Simulation summary

| formula | space group | method | remark | result |
|---|---|---|---|---|
| Nb2 Ta1 Zn1 | P4/mmm | DFT (r2SCAN) | - | unit cell volume (Z = 1) 68.00 Å³; volume per atom 17.00 Å³ |
| Hf1 Nb1 Si2 Y2 | P4̄m2 | DFT (r2SCAN) | - | unit cell volume 130.0 Å³; number of atoms in the cell 6 |
| C15 LuRh2 | Fd-3m | DFT (r2SCAN) | - | unit cell volume (Z = 8) 407.8 Å³; volume per atom 16.99 Å³ |
| Re1 S3 Te1 Zr1 | P3m1 | PBE+D3(BJ) | - | unit cell volume 124.9 Å³; number of atoms in the cell 6 |
| β-tin Si | I41/amd | DFT (PBEsol) | - | unit cell volume 60.14 Å³; number of atoms in the cell 4 |
| Al1 In1 Se3 | P6₁ | r2SCAN+rVV10 | - | unit cell volume 796.5 Å³; number of atoms in the cell 30 |
| SnGe3O8 | Cmmm | hybrid DFT (HSE06) | - | unit cell volume 238.6 Å³; number of atoms in the cell 24 |
| Li2NiCoO4 | P2/m | DFT (r2SCAN) | - | unit cell volume 65.04 Å³; number of atoms in the cell 8 |
| Mg2In | I4/mmm | DFT (PBEsol) | - | unit cell volume (Z = 2) 135.6 Å³ |
| Ni1 Ru1 Sn1 Zn1 | P4mm | DFT (PBE) | - | unit cell volume (4 atoms) 58.80 Å³ |
| Bi2 Ca1 O6 Sn1 | P6̄m2 | SevenNet-l3i5 (machine-learned potential) | - | unit cell volume (Z = 1) 162.1 Å³ |
| BeCH4Cl2 | Ama2 | r2SCAN+D3 | - | unit cell volume (32 atoms) 449.3 Å³; volume per atom 14.04 Å³ |
| TiZrSe4 | Imma | PET-MAD-S 1.6 (machine-learned potential) | - | unit cell volume 586.4 Å³; number of atoms in the cell 24 |
| Hf1 N4 Zr3 | Cmmm | DFT (r2SCAN) | - | unit cell volume 190.9 Å³; number of formula units Z 2 |
| Ti | Fm-3m | DFT (PBE) | - | unit cell volume (4 atoms) 69.54 Å³; volume per atom 17.39 Å³ |
| Br5 Rb2 S1 Ta1 | I4mm | OFR2 | - | unit cell volume 557.1 Å³; number of formula units Z 2 |
| Ca2 N4 Ta1 W1 | P6̄m2 | DFT (r2SCAN) | - | unit cell volume (Z = 1) 92.64 Å³ |
| Au3 Cr1 | Pm3̄m | optB86b-vdW | not the ground state | unit cell volume (Z = 1) 67.92 Å³; volume per atom 16.98 Å³ |
| Hf2SiN4 | Fd-3m | DFT (r2SCAN) | - | unit cell volume 645.1 Å³; number of atoms in the cell 56; volume per atom 11.52 Å³ |
| Fe2 Ga1 Zr2 | C2/m | HISS | - | unit cell volume 157.3 Å³; number of atoms in the cell 10; volume per atom 15.73 Å³ |
| Cu1 K1 Rb1 Se4 V1 | C2/c | r2SCAN+rVV10 | - | unit cell volume 886.1 Å³; number of formula units Z 4 |
| La2RuAgGa | P21/m | DFT (r2SCAN) | - | unit cell volume (10 atoms) 246.6 Å³ |
| As1 Ti3 | I4̄ | DFT (r2SCAN) | - | unit cell volume 523.5 Å³; number of formula units Z 8 |
| Chevrel phase LiMo₆Se₈ | - | DFT (r2SCAN) | - | unit cell volume (hexagonal axes, 45 atoms) 939.6 Å³; volume per atom 20.88 Å³ |
| Mn4 Na1 O8 | P4₂/m | r2SCAN+U | - | unit cell volume 559.0 Å³; number of atoms in the cell 52 |
| Al3 In1 Sb4 | Cm | DFT (r2SCAN) | - | unit cell volume 494.3 Å³; number of formula units Z 2 |
| Hf4ZnC3 | R-3m | DFT (PBE) | - | unit cell volume (hexagonal axes, 24 atoms) 347.8 Å³; volume per atom 14.49 Å³ |
| Hf1 O6 Sr2 Ti1 | Amm2 | DFT (PBEsol) | - | unit cell volume (20 atoms) 258.8 Å³; volume per atom 12.94 Å³ |
| As2 Pd1 Rh1 Sr1 | I4̄m2 | DFT (r2SCAN) | - | unit cell volume (10 atoms) 197.4 Å³ |
| Mg5ZnO6 | C2/m | PET-OMAD-S (machine-learned potential) | - | unit cell volume 226.6 Å³; number of formula units Z 2 |
| Mo3 Ti5 | Pmm2 | EAM (force field) | - | unit cell volume (Z = 1) 133.6 Å³; volume per atom 16.70 Å³ |
| Rb3 Te4 V1 | I4̄3m | hybrid DFT (HSE06) | - | unit cell volume (16 atoms) 688.1 Å³ |